Computed values

| formula | space group | method | result |
|---|---|---|---|
| RbYMgBr6 | P-31c, No. 163 | r²SCAN+rVV10 | field gradient Vzz (Rb) -1.51 ×10²¹ V/m²; field gradient's asymmetry (Rb) 0.00; quadrupole coupling size (Rb) 4.87 MHz; highest NQR line (Rb) 2.43 MHz; field gradient Vzz (Y) 0.45 ×10²¹ V/m²; field gradient's asymmetry (Y) 0.00 |
| MgSnVCl6 | P-31c, No. 163 | r²SCAN+U | field gradient Vzz (Mg) 0.098 ×10²¹ V/m²; field gradient's asymmetry (Mg) 0.00; quadrupole coupling size (Mg) 0.472 MHz; highest NQR line (Mg) 0.142 MHz; field gradient Vzz (Sn) -1.52 ×10²¹ V/m²; field gradient's asymmetry (Sn) 0.00 |
| sodium yttrium sulfide | R-3m, No. 166 | r2SCAN meta-GGA | field gradient Vzz (Na) -0.134 ×10²¹ V/m²; field gradient's asymmetry (Na) 0.00; quadrupole coupling size (Na) 0.337 MHz; highest NQR line (Na) 0.168 MHz; field gradient Vzz (Y) 1.48 ×10²¹ V/m²; field gradient's asymmetry (Y) 0.00 |
| Rb2ZnAsH | P2_1/m, No. 11 | r²SCAN+rVV10 | field gradient Vzz (Zn) 15.1 ×10²¹ V/m²; field gradient's asymmetry (Zn) 0.20; quadrupole coupling size (Zn) 44.5 MHz; highest NQR line (Zn) 13.2 MHz; field gradient Vzz (As) 6.28 ×10²¹ V/m²; field gradient's asymmetry (As) 0.35 |
| Ti2NbAl3 | Cmmm, No. 65 | r2SCAN meta-GGA | field gradient Vzz (Ti) 2.90 ×10²¹ V/m²; field gradient's asymmetry (Ti) 0.03; quadrupole coupling size (Ti) 17.3 MHz; highest NQR line (Ti) 3.71 MHz; field gradient Vzz (Nb) 4.18 ×10²¹ V/m²; field gradient's asymmetry (Nb) 0.19 |
| Al4C2SeS | I-4, No. 82 | r2SCAN meta-GGA | field gradient Vzz (Al) -6.63 ×10²¹ V/m²; field gradient's asymmetry (Al) 0.48; quadrupole coupling size (Al) 23.5 MHz; highest NQR line (Al) 6.77 MHz; field gradient Vzz (Se) -4.37 ×10²¹ V/m²; field gradient's asymmetry (Se) 0.00 |
| Sr3Ge2Si2 | C2/m | r2SCAN meta-GGA | field gradient Vzz (Ge) -11.4 ×10²¹ V/m²; field gradient's asymmetry (Ge) 0.98; quadrupole coupling size (Ge) 54.1 MHz; highest NQR line (Ge) 8.27 MHz; field gradient Vzz (Si) 4.79 ×10²¹ V/m²; field gradient's asymmetry (Si) 0.73 |
| Ti5WAl4 | P4/mmm, No. 123 | r2SCAN meta-GGA | field gradient Vzz (W) 4.52 ×10²¹ V/m²; field gradient's asymmetry (W) 0.00 |
| BaLaAuS3 | Pnma, No. 62 | r²SCAN+rVV10 | field gradient Vzz (Ba) 1.11 ×10²¹ V/m²; quadrupole coupling size (Ba) 6.34 MHz; highest NQR line (Ba) 3.18 MHz; field gradient Vzz (La) 6.22 ×10²¹ V/m²; field gradient's asymmetry (La) 0.47 |
| Sr2Zn3InSn4 | P-4m2 | r2SCAN meta-GGA | field gradient Vzz (Sr) 1.35 ×10²¹ V/m²; field gradient's asymmetry (Sr) 0.42; quadrupole coupling size (Sr) 9.96 MHz; highest NQR line (Sr) 1.64 MHz; field gradient Vzz (In) -6.99 ×10²¹ V/m²; field gradient's asymmetry (In) 0.00 |
| Ta3FeRu2 | P4/mmm | r2SCAN meta-GGA | field gradient Vzz (Fe) 3.50 ×10²¹ V/m²; field gradient's asymmetry (Fe) 0.00; field gradient Vzz (Ru) -1.15 ×10²¹ V/m²; field gradient's asymmetry (Ru) 0.00; quadrupole coupling size (Ru) 12.8 MHz; highest NQR line (Ru) 3.83 MHz |
| breathing pyrochlore CuGaCr4S8 | - | r2SCAN meta-GGA | field gradient Vzz (Cu) 0.029 ×10²¹ V/m²; field gradient's asymmetry (Cu) 0.00; quadrupole coupling size (Cu) 0.152 MHz; highest NQR line (Cu) 0.076 MHz; field gradient Vzz (Ga) 0.21 ×10²¹ V/m²; field gradient's asymmetry (Ga) 0.00 |